{"formula": "Cs2La2US6", "sg": "C2/m, No. 12", "xc": "r²SCAN+rVV10", "absolute local spin moment on U including SOC [μB]": 1.77}